{"compound": "K3NaTh2O6", "space_group": "C2/c", "method": "r2SCAN", "effective mass of holes in the a direction [m_0]": 4.2, "hole mass along the b-axis [m_0]": 4.3}
{"compound": "C₁₃H₁₂O₂S₂", "space_group": "P1̄", "method": "r²SCAN+rVV10", "m*_h (9° off [101̄]) [m_0]": 2.2, "m*_h (11° off [101]) [m_0]": 5.4, "hole effective mass at 9° from the normal to the ac plane [m_0]": 20}
{"compound": "Ca₃CePu₂N₆", "space_group": "C2/m", "method": "r2SCAN", "m*_h (19° off [101]) [m_0]": 0.68, "hole mass along the b-axis [m_0]": 1.7, "m*_h (23° off [101̄]) [m_0]": 6.1}
{"compound": "C20H22CuO4", "space_group": "P-1", "method": "r²SCAN+rVV10", "hole eff. mass (9° from a) [m_0]": 4.8, "hole mass m_h at 11° off the b-axis [m_0]": 26}
{"compound": "Co₂(AsO₄)Cl", "space_group": "P2₁/m", "method": "r²SCAN+U", "m*_h (∥ [101]) [m_0]": 2.5, "hole mass along the b-axis [m_0]": 11, "m*_h (18° off [101̄]) [m_0]": 26}
{"compound": "SrY₂F₈", "space_group": "P4/mmm", "method": "r2SCAN", "hole effective mass m_h* in the (001) plane [m_0]": 2.2, "m*_h,∥c [m_0]": 37}
{"compound": "Tl₃Pu₂TiTe₆", "space_group": "C2/m", "method": "r²SCAN+rVV10", "hole effective mass at 7° from the normal to the ab plane [m_0]": 0.38, "hole mass along the b-axis [m_0]": 0.58, "hole eff. mass (7° from a) [m_0]": 0.69}
{"compound": "RaMn₂O₄", "space_group": "P2₁/m", "method": "r²SCAN+U", "hole mass along the b-axis [m_0]": 0.46, "effective mass of holes in the a direction [m_0]": 2.1}
{"compound": "C₁₂H₂F₈N₂", "space_group": "P2₁/c", "method": "r²SCAN+rVV10", "m*_h,∥c [m_0]": 14, "hole mass along the b-axis [m_0]": 14}
{"compound": "KTlGa₂I₄", "space_group": "P2/m", "method": "r²SCAN+rVV10", "hole effective mass at 16° from the normal to the ab plane [m_0]": 0.32, "hole eff. mass (16° from a) [m_0]": 0.35, "hole mass along the b-axis [m_0]": 0.37}
{"compound": "BaCoN", "space_group": "Pnma", "method": "r2SCAN", "hole mass along the b-axis [m_0]": 7.3, "m*_h,∥c [m_0]": 11, "effective mass of holes in the a direction [m_0]": 25}
{"compound": "RbGaSn₂F₈", "space_group": "P1̄", "method": "r²SCAN+rVV10", "m*_h (6° off [101]) [m_0]": 0.70, "m*_h (10° off [11̄1̄]) [m_0]": 4.5, "m*_h (5° off [110]) [m_0]": 7.6}
{"compound": "RbTlCl2", "space_group": "P4/mmm", "method": "r²SCAN+rVV10", "hole effective mass m_h* in the (001) plane [m_0]": 0.48, "m*_h,∥c [m_0]": 0.64}
{"compound": "K₂MoO₃(C₂O₄)·H₂O", "space_group": "P2₁/c", "method": "r²SCAN+U+rVV10", "m_h* (12° from a*) [m_0]": 25, "hole mass along the b-axis [m_0]": 27}
{"compound": "cadmium formate dihydrate (C₂H₆CdO₆)", "space_group": "P2₁/c", "method": "r²SCAN+rVV10", "m*_h,∥c [m_0]": 1.5, "hole mass along the b-axis [m_0]": 3.3}
{"compound": "TlCaPS₄", "space_group": "P2₁/m", "method": "r²SCAN+rVV10", "hole mass along the b-axis [m_0]": 0.61, "hole effective mass at 7° from the normal to the ab plane [m_0]": 3.9, "hole eff. mass (7° from a) [m_0]": 6.1}
{"compound": "B-type samarium sesquioxide", "method": "r2SCAN", "hole mass along the b-axis [m_0]": 3.1, "m_h* (17° from a*) [m_0]": 4.1, "hole effective mass at 17° from the c axis [m_0]": 12}
{"compound": "HgWO₃F₂", "space_group": "P2₁/m", "method": "r2SCAN", "effective mass of holes in the a direction [m_0]": 2.1, "hole mass along the b-axis [m_0]": 5.9, "effective mass of holes along c* [m_0]": 12}
{"compound": "Ca₃LaP₂N", "space_group": "Immm", "method": "r2SCAN", "hole mass along the b-axis [m_0]": 0.20, "effective mass of holes in the a direction [m_0]": 2.2, "m*_h,∥c [m_0]": 32}
{"compound": "C₆H₆F₄N₂O₃", "space_group": "P2₁", "method": "r²SCAN+rVV10", "effective mass of holes in the a direction [m_0]": 1.4, "hole mass along the b-axis [m_0]": 20}
{"compound": "MnPaSeS₂", "space_group": "P2₁/m", "method": "r2SCAN", "hole mass along the b-axis [m_0]": 1.9, "m*_h,∥c [m_0]": 2.1, "m_h* normal to the bc plane [m_0]": 37}
{"compound": "C₁₀H₉ClN₄OS", "space_group": "P1̄", "method": "r²SCAN+rVV10", "hole eff. mass (3° from a) [m_0]": 6.0, "hole effective mass at 7° from the normal to the ab plane [m_0]": 48}
{"compound": "CaMn₂Bi₂", "space_group": "P3̄m1", "method": "r²SCAN+rVV10", "hole effective mass m_h* in the (001) plane [m_0]": 0.29, "m*_h,∥c [m_0]": 1.1}
{"compound": "KAsO3", "space_group": "P212121", "method": "r2SCAN", "hole mass along the b-axis [m_0]": 6.8, "effective mass of holes in the a direction [m_0]": 7.8, "m*_h,∥c [m_0]": 26}
{"compound": "Li4TiSe4", "space_group": "I-42m", "method": "r2SCAN", "hole effective mass m_h* in the (001) plane [m_0]": 1.7, "m*_h,∥c [m_0]": 6.5}
{"compound": "Lu(OH)₂Cl", "space_group": "Pnma", "method": "r²SCAN+rVV10", "m*_h,∥c [m_0]": 0.80, "effective mass of holes in the a direction [m_0]": 3.8, "hole mass along the b-axis [m_0]": 4.7}
{"compound": "Bi₂₅FeO₃₉", "space_group": "R3", "method": "r²SCAN+U", "hole effective mass m_h* in the (001) plane [m_0]": 6.3, "m*_h,∥c [m_0]": 7.5}
{"compound": "TlSrSeBr", "space_group": "R3m", "method": "r²SCAN+rVV10", "hole effective mass m_h* in the (001) plane [m_0]": 1.4, "m*_h,∥c [m_0]": 0.49}
{"compound": "TlC₃ON₃", "space_group": "C2/c", "method": "r2SCAN", "m_h* (7° from a*) [m_0]": 0.96, "hole mass along the b-axis [m_0]": 14, "hole effective mass at 7° from the c axis [m_0]": 16}
{"compound": "Th₃P₂N₂", "space_group": "R3̄m", "method": "r2SCAN", "hole effective mass m_h* in the (001) plane [m_0]": 0.98, "m*_h,∥c [m_0]": 2.1}
{"compound": "NiPaIrO₆", "space_group": "P4₂nm", "method": "r²SCAN+U", "hole effective mass m_h* in the (001) plane [m_0]": 4.1, "m*_h,∥c [m_0]": 3.5}
{"compound": "K2BaThTe4", "space_group": "P2/m", "method": "r²SCAN+rVV10", "hole mass along the b-axis [m_0]": 0.42, "m_h* (3° from a*) [m_0]": 1.1, "hole effective mass at 3° from the c axis [m_0]": 2.8}